First-principles data

Within r²SCAN, Nb2MoCr (space group P4/mmm, #123) is found to have a K_0 of 175 GPa. Within HSE06 + spin-orbit coupling, negative charge carriers (e⁻) in ordered ZnTe0.5S0.5 (space group Cm, #8) is found to have a maximum S²σ/τ at 600 K for abs(S) ≥ 100 μV/K of 4.4 ×10¹⁰ W/(m K² s) and a maximum S²σ/τ at 900 K for abs(S) ≥ 100 μV/K of 9.2 ×10¹⁰ W/(m K² s). Within r²SCAN with HSE06 band edges, H(i) in ScAl3C3 (space group P6_3/mmc, #194) (at the defect's most favorable μ limit) is found to have an E_form at the VBM (q = +1) of 0.52 eV and an E_form at the VBM (q = 0) of 1.26 eV. Within Boltzmann equation in r²SCAN+rVV10, with Be's mass set to 3, ordered BeSe0.5S0.5 (space group P-4m2, #115) (temperature: 300, mass of: Be, mass: 3.0) is found to have a κ_l,avg (300 K, BTE, r2SCAN, mass of one element modified) of 116.65 W/(m·K), a lattice thermal conductivity along the most conductive direction at 300 K (BTE, r2SCAN, atomic mass of one element changed) of 129.83 W/(m·K), a minimum over directions of the lattice thermal conductivity κ_l at 300 K from r2SCAN Boltzmann transport with mass substitution on one element of 90.29 W/(m·K), a κ_L,max/κ_L,min at 300 K (r²SCAN, BTE, mass of one element modified) of 1.44, a mean phonon thermal conductivity of the isotopically pure crystal at 300 K from the Boltzmann transport equation in r2SCAN, with the mass of one element altered of 163.26 W/(m·K) and a mean relative phonon linewidth at 300 K (BTE, r2SCAN, one element's mass changed) of 0.27 %. ScMgInSn (space group Pmmm) was studied in r²SCAN, where its minimum magnesium–indium bond distance d_min equals 3.11 Å and its minimum scandium–tin bond distance d_min equals 3.11 Å. RuC2 (space group Pmmn, #59) was studied in revTPSS, where its mean density of states in a window of roughly ±0.4 eV centred on E_F equals 0.555 states/eV per atom. Within r²SCAN+rVV10, BaCa2MgTe4 (space group Cmcm, #63) is found to have an average volume per atom of 34.2 A^3/atom. The Hf(Ga)–Fe(Ga) pair in monoclinic Ga2O3 was studied in HSE06, where its binding energy (Fe(Ga)^0 + Hf(Ga)^+1 → (Fe(Ga)–Hf(Ga))^+1, isolated defects minus complex) equals 0.05 eV and its binding energy (Fe(Ga)^-1 + Hf(Ga)^+1 → (Fe(Ga)–Hf(Ga))^0, isolated defects minus complex) equals 0.62 eV. MgAl2I8 (space group C2/m) was studied in r²SCAN+rVV10, where its magnitude of the Al quadrupole coupling constant equals 3.64 MHz and its Al NQR frequency ν_NQR (highest line) equals 1.01 MHz. Within r²SCAN, K2SrNb6Cl18 (space group R-3) is found to have an rms vibrational amplitude of potassium along a single axis at T = 0 K of 0.084 Å, an rms vibrational amplitude of strontium along a single axis at T = 0 K of 0.047 Å, an rms vibrational amplitude of niobium along a single axis at T = 0 K of 0.037 Å and an rms vibrational amplitude of chlorine along a single axis at T = 0 K of 0.058 Å. SrPtGeSi2 (space group I4mm, #107) was studied in r²SCAN, where its resistivity × MFP, worst axis equals 22.0 ×10⁻¹⁶ Ω m². Within r²SCAN+rVV10, TeSe2 (space group P1, #1) is found to have a dE_g/dP of -127 meV/GPa, a theoretical band-gap deformation potential dE_g/d ln V of 2.18 eV, a theoretical derivative of the smallest direct gap with respect to ln V of 3.57 eV and a modulus of hydrostatic compression of 17.1 GPa.